## Cu6 Ga1 Sb1 (#25)
r²SCAN results
longest distance from Sb to its first shell of neighbours: 2.750 Å